Calculated properties

Mg7Ga2 (P-31m) / r2SCAN / electric field gradient (EFG) V_zz at gallium nuclei: -5.28 ×10²¹ V/m² / η_Q(Ga): 0.00 / magnitude of the Ga quadrupole coupling constant: 21.9 MHz / highest Ga NQR frequency: 10.9 MHz
ordered Cd₀.₅Zn₀.₅Se₂C₂N₂ (I4̄, No. 82) / r2SCAN / electric field gradient (EFG) V_zz at selenium nuclei: 55.0 ×10²¹ V/m² / η_Q(Se): 0.45
ZrTaAu (P4/nmm) / r2SCAN / electric field gradient (EFG) V_zz at zirconium nuclei: -0.70 ×10²¹ V/m² / η_Q(Zr): 0.00 / magnitude of the Zr quadrupole coupling constant: 2.98 MHz / highest Zr NQR frequency: 0.893 MHz / electric field gradient (EFG) V_zz at tantalum nuclei: 17.8 ×10²¹ V/m² / η_Q(Ta): 0.00
ScTi₅Co₆ (Immm, No. 71) / r2SCAN / electric field gradient (EFG) V_zz at scandium nuclei: -0.15 ×10²¹ V/m² / η_Q(Sc): 0.97 / magnitude of the Sc quadrupole coupling constant: 0.774 MHz / highest Sc NQR frequency: 0.149 MHz
La₃AgGeSe₇ (P6₃, No. 173) / r2SCAN+rVV10 / electric field gradient (EFG) V_zz at germanium nuclei: -2.00 ×10²¹ V/m² / η_Q(Ge): 0.00 / magnitude of the Ge quadrupole coupling constant: 9.46 MHz / highest Ge NQR frequency: 1.58 MHz
Ca₃FeRhO₆ (R3̄c, No. 167) / r2SCAN+U / electric field gradient (EFG) V_zz at rhodium nuclei: 2.55 ×10²¹ V/m² / η_Q(Rh): 0.00 / electric field gradient (EFG) V_zz at oxygen nuclei: 5.79 ×10²¹ V/m² / η_Q(O): 0.77 / magnitude of the O quadrupole coupling constant: 3.58 MHz / highest O NQR frequency: 0.985 MHz
TlCaInCl₆ (P3̄1c, No. 163) / r2SCAN+rVV10 / electric field gradient (EFG) V_zz at indium nuclei: -0.36 ×10²¹ V/m² / η_Q(In): 0.00 / magnitude of the In quadrupole coupling constant: 6.80 MHz / highest In NQR frequency: 1.13 MHz / electric field gradient (EFG) V_zz at chlorine nuclei: 10.4 ×10²¹ V/m² / η_Q(Cl): 0.47
Cs₃NaAg₂F₉ (P3̄m1, No. 164) / r2SCAN / electric field gradient (EFG) V_zz at sodium nuclei: -0.53 ×10²¹ V/m² / η_Q(Na): 0.32 / magnitude of the Na quadrupole coupling constant: 1.33 MHz / highest Na NQR frequency: 0.675 MHz / electric field gradient (EFG) V_zz at silver nuclei: -11.1 ×10²¹ V/m² / η_Q(Ag): 0.07
C₁₀H₈BrN₃O₂ (P1̄, No. 2) / r2SCAN+rVV10 / electric field gradient (EFG) V_zz at bromine nuclei: 87.6 ×10²¹ V/m² / η_Q(Br): 0.13 / magnitude of the Br quadrupole coupling constant: 654 MHz / highest Br NQR frequency: 328 MHz
YGa2BO6 (C2/c) / r2SCAN / electric field gradient (EFG) V_zz at boron nuclei: -0.34 ×10²¹ V/m² / η_Q(B): 0.20 / magnitude of the B quadrupole coupling constant: 0.334 MHz / highest B NQR frequency: 0.168 MHz
FrCrVF6 (Imma) / r2SCAN+U / electric field gradient (EFG) V_zz at francium nuclei: 2.19 ×10²¹ V/m² / η_Q(Fr): 0.49 / electric field gradient (EFG) V_zz at chromium nuclei: 2.41 ×10²¹ V/m² / η_Q(Cr): 0.19 / magnitude of the Cr quadrupole coupling constant: 8.74 MHz / highest Cr NQR frequency: 4.39 MHz
CsHIBr (Pm) / r2SCAN+rVV10 / electric field gradient (EFG) V_zz at bromine nuclei: 36.7 ×10²¹ V/m² / η_Q(Br): 0.08 / magnitude of the Br quadrupole coupling constant: 274 MHz / highest Br NQR frequency: 137 MHz
Y₂MgAl₂ (Cmmm, No. 65) / r2SCAN / electric field gradient (EFG) V_zz at yttrium nuclei: -3.97 ×10²¹ V/m² / η_Q(Y): 0.05 / electric field gradient (EFG) V_zz at magnesium nuclei: 0.24 ×10²¹ V/m² / η_Q(Mg): 0.80 / magnitude of the Mg quadrupole coupling constant: 1.16 MHz / highest Mg NQR frequency: 0.318 MHz
Hf2Nb2Zn (I4/mmm) / r2SCAN / electric field gradient (EFG) V_zz at hafnium nuclei: -0.98 ×10²¹ V/m² / η_Q(Hf): 0.00 / magnitude of the Hf quadrupole coupling constant: 79.8 MHz / highest Hf NQR frequency: 17.1 MHz / electric field gradient (EFG) V_zz at niobium nuclei: 5.08 ×10²¹ V/m² / η_Q(Nb): 0.00
Ba₂AgOsO₆ (I4/m, No. 87) / r2SCAN / electric field gradient (EFG) V_zz at silver nuclei: -2.41 ×10²¹ V/m² / electric field gradient (EFG) V_zz at barium nuclei: -8.82 ×10²¹ V/m² / η_Q(Ba): 0.40 / magnitude of the Ba quadrupole coupling constant: 50.3 MHz / highest Ba NQR frequency: 25.8 MHz
RbZnAuSe₂ (Cmme, No. 67) / r2SCAN+rVV10 / electric field gradient (EFG) V_zz at rubidium nuclei: 1.70 ×10²¹ V/m² / η_Q(Rb): 0.10 / magnitude of the Rb quadrupole coupling constant: 5.49 MHz / highest Rb NQR frequency: 2.75 MHz / electric field gradient (EFG) V_zz at zinc nuclei: 1.71 ×10²¹ V/m² / η_Q(Zn): 0.23
ScZrAl₂ (Pmma, No. 51) / r2SCAN / electric field gradient (EFG) V_zz at scandium nuclei: 0.76 ×10²¹ V/m² / η_Q(Sc): 0.27 / magnitude of the Sc quadrupole coupling constant: 4.06 MHz / highest Sc NQR frequency: 0.864 MHz / electric field gradient (EFG) V_zz at zirconium nuclei: 2.91 ×10²¹ V/m² / η_Q(Zr): 0.67
Cu₄Zn₄Ga (I4/mmm, No. 139) / r2SCAN / electric field gradient (EFG) V_zz at copper nuclei: -0.72 ×10²¹ V/m² / η_Q(Cu): 0.90 / magnitude of the Cu quadrupole coupling constant: 3.82 MHz / highest Cu NQR frequency: 2.16 MHz / electric field gradient (EFG) V_zz at zinc nuclei: -1.06 ×10²¹ V/m² / η_Q(Zn): 0.84
Sc₆Rh₅Al (Immm, No. 71) / r2SCAN / electric field gradient (EFG) V_zz at aluminum nuclei: -0.20 ×10²¹ V/m² / η_Q(Al): 0.34 / magnitude of the Al quadrupole coupling constant: 0.710 MHz / highest Al NQR frequency: 0.208 MHz
Sr₄ZnN (C2/m, No. 12) / r2SCAN+rVV10 / electric field gradient (EFG) V_zz at zinc nuclei: -4.87 ×10²¹ V/m² / η_Q(Zn): 0.27 / magnitude of the Zn quadrupole coupling constant: 14.4 MHz / highest Zn NQR frequency: 4.25 MHz / electric field gradient (EFG) V_zz at nitrogen nuclei: 0.86 ×10²¹ V/m² / η_Q(N): 0.58
Ba₂MgRe₂N₆ (R3̄m, No. 166) / r2SCAN / electric field gradient (EFG) V_zz at barium nuclei: 14.2 ×10²¹ V/m² / η_Q(Ba): 0.00 / magnitude of the Ba quadrupole coupling constant: 81.0 MHz / highest Ba NQR frequency: 40.5 MHz / electric field gradient (EFG) V_zz at magnesium nuclei: -0.28 ×10²¹ V/m² / η_Q(Mg): 0.00
WPd6Cu (P4/mmm) / r2SCAN / electric field gradient (EFG) V_zz at tungsten nuclei: -6.89 ×10²¹ V/m² / η_Q(W): 0.00 / electric field gradient (EFG) V_zz at copper nuclei: 0.79 ×10²¹ V/m² / η_Q(Cu): 0.00 / magnitude of the Cu quadrupole coupling constant: 4.20 MHz / highest Cu NQR frequency: 2.10 MHz
La₃Ni₂Ag₂Si₄ (Immm, No. 71) / r2SCAN / electric field gradient (EFG) V_zz at nickel nuclei: -0.49 ×10²¹ V/m² / η_Q(Ni): 0.76 / magnitude of the Ni quadrupole coupling constant: 1.91 MHz / highest Ni NQR frequency: 1.04 MHz / electric field gradient (EFG) V_zz at silver nuclei: 16.6 ×10²¹ V/m² / η_Q(Ag): 0.13
MgHf (P3̄m1, No. 164) / r2SCAN / electric field gradient (EFG) V_zz at magnesium nuclei: -1.27 ×10²¹ V/m² / η_Q(Mg): 0.00 / magnitude of the Mg quadrupole coupling constant: 6.11 MHz / highest Mg NQR frequency: 1.83 MHz / electric field gradient (EFG) V_zz at hafnium nuclei: 16.0 ×10²¹ V/m² / η_Q(Hf): 0.00
RbVOF₃ (Pbam, No. 55) / r2SCAN+U / electric field gradient (EFG) V_zz at rubidium nuclei: 2.76 ×10²¹ V/m² / η_Q(Rb): 0.08 / magnitude of the Rb quadrupole coupling constant: 8.91 MHz / highest Rb NQR frequency: 4.46 MHz / electric field gradient (EFG) V_zz at vanadium nuclei: -4.26 ×10²¹ V/m² / η_Q(V): 0.43
MgCu₅In₂ (P4/mmm, No. 123) / r2SCAN / electric field gradient (EFG) V_zz at magnesium nuclei: -0.27 ×10²¹ V/m² / η_Q(Mg): 0.00 / magnitude of the Mg quadrupole coupling constant: 1.28 MHz / highest Mg NQR frequency: 0.384 MHz
CaMnO2 (Pmmn) / r2SCAN+U / electric field gradient (EFG) V_zz at calcium nuclei: 1.18 ×10²¹ V/m² / η_Q(Ca): 0.47 / magnitude of the Ca quadrupole coupling constant: 1.16 MHz / highest Ca NQR frequency: 0.243 MHz / electric field gradient (EFG) V_zz at manganese nuclei: 3.07 ×10²¹ V/m² / η_Q(Mn): 0.48
LiTlHg₂Br₆ (C2/c, No. 15) / r2SCAN+rVV10 / electric field gradient (EFG) V_zz at lithium nuclei: -0.061 ×10²¹ V/m² / η_Q(Li): 0.35 / magnitude of the Li quadrupole coupling constant: 0.059 MHz / highest Li NQR frequency: 0.030 MHz / electric field gradient (EFG) V_zz at thallium nuclei: -10.6 ×10²¹ V/m² / η_Q(Tl): 0.32
Mn₂Cu₃Ge (P6₃/mmc, No. 194) / r2SCAN / electric field gradient (EFG) V_zz at manganese nuclei: -1.58 ×10²¹ V/m² / η_Q(Mn): 0.17 / magnitude of the Mn quadrupole coupling constant: 12.6 MHz / highest Mn NQR frequency: 3.75 MHz / electric field gradient (EFG) V_zz at copper nuclei: -3.39 ×10²¹ V/m² / η_Q(Cu): 0.31
CoRh₂TeO₈ (Cmmm, No. 65) / r2SCAN+U / electric field gradient (EFG) V_zz at cobalt nuclei: 14.7 ×10²¹ V/m² / η_Q(Co): 0.76 / magnitude of the Co quadrupole coupling constant: 149 MHz / highest Co NQR frequency: 29.9 MHz / electric field gradient (EFG) V_zz at rhodium nuclei: 5.60 ×10²¹ V/m² / η_Q(Rh): 0.54
PtAu₁₄In (Amm2, No. 38) / r2SCAN / electric field gradient (EFG) V_zz at indium nuclei: -6.70 ×10²¹ V/m² / η_Q(In): 0.06 / magnitude of the In quadrupole coupling constant: 125 MHz / highest In NQR frequency: 20.8 MHz
Zr₂Ti (Cmcm, No. 63) / r2SCAN / electric field gradient (EFG) V_zz at titanium nuclei: 1.48 ×10²¹ V/m² / η_Q(Ti): 0.14 / magnitude of the Ti quadrupole coupling constant: 8.86 MHz / highest Ti NQR frequency: 1.89 MHz